DFT results

Compound & Symmetry & Functional & Result \\
\hline
ordered RaZr0.5Ti0.5O3 & Fm-3m & HSE06 & cell volume V (40 atoms) 561.6 Å³ \\
Mg3RuO5 & C2/m & r²SCAN & cell volume V 367.6 Å³; number of formula units Z 4 \\
Rh8Cu3AlSn4 & Pm-3m & r²SCAN & cell volume V (Z = 1) 234.7 Å³; volume per atom 14.67 Å³ \\
LaInTe2 & R3m & LDA & cell volume V (hexagonal axes, Z = 3) 416.8 Å³ \\
LiYCdAs2 & P3m1 & HSE06 & cell volume V 110.3 Å³; number of formula units Z 1; volume per atom 22.06 Å³ \\
Pd9CdIn2 & P-3m1 & MS-B86bl & cell volume V (12 atoms) 190.4 Å³; volume per atom 15.86 Å³ \\
ZnBe2MoN4 & I-42m & r2SCANh & cell volume V (16 atoms) 157.1 Å³; volume per atom 9.820 Å³ \\
Ca2VWO6 & P21/c & r2SCAN+U & cell volume V 231.0 Å³; number of formula units Z 2 \\
Sc4Ag2HgAl & C2/m & HSE06 & cell volume V 327.4 Å³; number of atoms in the cell 16; volume per atom 20.46 Å³ \\
strontium indium oxide & Pnma & r²SCAN & cell volume V (28 atoms) 372.1 Å³ \\
CoAlF6 & R-3 & r²SCAN & cell volume V (hexagonal axes, 24 atoms) 267.4 Å³ \\
HgTe & Pnma & r2SCAN+rVV10 & cell volume V 259.1 Å³; number of atoms in the cell 8 \\
HfMoO4 & P2/c & r2SCAN0 & cell volume V 140.6 Å³; number of atoms in the cell 12 \\
ZrTi2C3 & P-3m1 & r2SCAN+rVV10 & cell volume V (6 atoms) 66.42 Å³; volume per atom 11.07 Å³ \\
La3Cu4Sn4 & I-43m & PET-OMat-S (machine-learned potential) & cell volume V (22 atoms) 519.1 Å³; volume per atom 23.59 Å³ \\
C10H10O4S2 & P-1 & r2SCAN+D3(BJ) & cell volume V 252.8 Å³; number of formula units Z 1 \\